formula  space group  method  tuned fraction of short-range exact exchange [%]  position variance ⟨r²⟩ − ⟨r⟩² of the tuning Wannier function [Å²]
Bi₆TeO₁₂  R-3, #148  an optimally tuned hybrid (PBE-based)  20.7  1.20